r2SCAN meta-GGA gives RhGeF6 (space group P-1) a volume of 12.3 Å³ per atom.
HSE06 hybrid DFT predicts that Ba3Sr9Bi4I4Br8 (space group P4/mmm) has a volume of 42.5 Å³ per atom.
r2SCAN+rVV10 predicts that C$_{20}$H$_{17}$N$_3$ (space group P2$_1$) has a mean Bader charge (C) of 0.16 e, a mean Bader charge (H) of 0.04 e and a mean Bader charge (N) of -1.29 e.
r2SCAN meta-GGA gives AcFePH (space group P4/nmm) a net moment of 0.74 μB per atom.
r2SCAN meta-GGA gives Mn$_2$Ni$_5$Si (space group Pbam) a bulk modulus of 190 GPa.
r2SCAN + SOC predicts that hole-type charge carriers in ZrSe$_2$ (space group R-3m) (remark: The undoped crystal's own electrons and holes change the coefficient by 10 μV/K or more up to 10¹⁹ per cm³ at 600 K and up to 10¹⁹ at 900 K, and the second set's often at heavier doping and lower temperature too. Those values, of which some even have their sign reversed, hang on the gap, and on giving electrons and holes the same relaxation time. r2SCAN usually makes a gap too narrow. HSE06 gives these bands a gap of 0.71 eV) has a Seebeck coefficient at 600 K (doping 1e+18 per cm³) of 158 μV/K, a Seebeck coefficient at 600 K (doping 1e+19 per cm³) of 346 μV/K, a Seebeck coefficient at 600 K (doping 1e+20 per cm³) of 192 μV/K and a Seebeck coefficient at 600 K (doping 1e+21 per cm³) of 65 μV/K.
r2SCAN meta-GGA gives the (010) surface of RbKSe$_5$ (space group Cm) (film thickness 8.4 Å) a surface ionization energy of 4.46 eV.
r2SCAN+rVV10 with HSE06 band edges predicts that a silicon dopant on an aluminum site ($\mathrm{Si_{Al}}$) in BaAl$_2$Te$_4$ (space group P4/nbm) (Wyckoff position 2c at (0.75, 0.25, 0), growth conditions giving the defect its lowest formation energy) has a formation energy with Fermi level at valence band top (charge +1) of -0.81 eV.